Computed values

formula & symmetry & method & result \\
\hline
Li$_2$MoO$_3$(TeO$_3$) & #14 & BEEF-vdW & volume of the conventional unit cell 516.8 Å³; number of atoms in the cell 40 \\
Ga2AlBP4 & Amm2 & DFT (PBEsol) & unit cell volume 286.3 Å³; number of formula units Z 2 \\
As3Se2S & P-3m1 & vdW-DF-cx & unit cell volume (12 atoms) 259.0 Å³ \\
Sc-Rh-Tl compound ScRh$_4$Tl$_4$ & #166 & r2SCAN meta-GGA & volume of the unit cell (hexagonal axes) 512.2 Å³; number of formula units Z 3 \\